Q: What does r2SCAN give for Zr2Y2N3 (space group No. 12)?
A: The free-carrier plasma energy without interband screening is 2.72 eV, the lowest bare plasma energy over all polarisations is 2.41 eV, the lowest plasmon energy is 12.99 eV, the absorptance averaged over the solar spectrum in the opaque limit is 52 %, the luminous transmittance T_lum for a 10 nm thin film is 41 % and the spectral width of the hyperbolic regime is 0.00 eV.

Task: estimate the r2SCAN+U result for Na3Co2SbO6 (space group C2/m).
Answer: EFG tensor eigenvalue Vzz for Co 10.1 ×10²¹ V/m², Co quadrupolar asymmetry parameter ηQ 0.07, magnitude of CQ(Co) 103 MHz, maximum cobalt nuclear quadrupole resonance (NQR) frequency 22.1 MHz, EFG tensor eigenvalue Vzz for Sb 2.81 ×10²¹ V/m² and Sb quadrupolar asymmetry parameter ηQ 0.37

Q: What does HSE06 give for a nearest-neighbor v_O–Zr_Hf pair in monoclinic hafnia?
A: The ε(1-/2-) − Ev is 5.58 eV and the Ec − ε(1-/2-) is 0.11 eV.

Q: What does r2SCAN give for Zr2Si3 (space group No. 59)?
A: The formation energy per atom is -0.8 eV/atom.

Task: estimate the r2SCAN result for iron (space group No. 227).
Answer: saturation magnetisation μ_0M_s 2.56 T and P(EF) 25 %
Experimentally, Fe (Im-3m) has a saturation magnetisation of 2.15 T (purified).

Task: estimate the r2SCAN+U result for SrZnFeP2O8 (space group No. 2).
Answer: dNN(P–O) 1.51 angstrom, dNN(Zn–O) 1.93 angstrom, dNN(Fe–O) 2.02 angstrom and dNN(Sr–O) 2.53 angstrom

Q: What does PBEsol give for Co4Ga (space group I4/m) (spins ferromagnetic)?
A: The V/N is 11 Å^3/atom.

Q: What does r2SCAN give for NiFe (space group No. 194)?
A: The spectral reflectance R(λ) at 450 nm is 58 %, the spectral reflectance R(λ) at 550 nm is 58 %, the spectral reflectance R(λ) at 633 nm is 60 % and the spectral reflectance R(λ) at 650 nm is 62 %.

Task: estimate the PBEsol+DMFT result for W3Ti (010) (space group No. 71) (6.6 Å thick).
Answer: largest persistent d-electron local moment in the paramagnet 0.244 μB, max. d-shell μ_inst 1.616 μB and mass enhancement factor 1.074

Q: What does PBEsol give for In2Ni12VTa (space group No. 139)?
A: The mean density of states in a window of roughly ±0.4 eV centred on EF is 0.567 states/eV per atom.

Q: What does r2SCAN give for La2Ru3 (space group Cmce)?
A: The formation energy per atom is -0.2 eV/atom.

Q: What does rVV10 give for a freestanding sheet of Cu2Ca3O4Br2 (space group No. 139) (2 ML) (remark: doubtful)?
A: The work function Φ is 6.0 eV.